With r²SCAN, we obtain for NbB2 [R-3m] a ρ_calc of 6.422 g cm⁻³, an average nearest-neighbour interatomic distance of 1.962 Å, an a-axis lattice constant of 3.057 Å, a c of 21.96 Å and an avg. distance from Nb to its 10 NNs of 2.422 Å. When NbB2 (hexagonal, P6/mmm) is measured, the density is 6.97 g/cm³.
With r²SCAN, we obtain for 4H-silicon carbide a ρ_calc of 3.22 g cm⁻³, a decomposition energy (negative if stable) of -299 meV atom⁻¹ and a cohesive energy of the solid of 6.44 eV/atom. Experiment gives it a density of 3.21 g/cm³ (mixed 4H and 6H, ceramic, sintered with 1.5 wt% C added, about 0.6 wt% O in powder). Experiment gives SiC (phase not stated) a cohesive energy of 6.3621 eV per atom.
With r2SCAN+rVV10, we obtain for RhAsSe [No. 61] a ρ_calc of 7.96 g cm⁻³, a decomposition energy (negative if stable) of 21 meV atom⁻¹ and a cohesive energy of the solid of 4.53 eV/atom. When RhAsSe (pyrite type, Pa-3) is measured, the density is 8.16 g/cm³ (298 K, X-ray density).
Calculations on Ni6Cd2TlSn2 [R-3m] with r²SCAN yield a ρ_calc of 9.42 g cm⁻³, a decomposition energy (negative if stable) of 45 meV atom⁻¹, a cohesive energy of the solid of 3.58 eV/atom and a D(EF) of 0.34 per eV per atom.
With r²SCAN, we obtain for delafossite copper gallium oxide a ρ_calc of 6.30 g cm⁻³, a decomposition energy (negative if stable) of -12 meV atom⁻¹ and a cohesive energy of the solid of 4.61 eV/atom. In the lab, CuGaO2 (R-3m) shows a density of 6.034 g/cm³ (X-ray).